Simulation summary

When a neutral Sn-on-La antisite defect (next to 1 P, 2 Sn and 3 Te) in La4SnPTe2 (P2/m) (32-atom cell) is calculated with DFT (PBEsol), the density of states within about 0.4 eV of the Fermi energy is 0.365 states/eV per atom.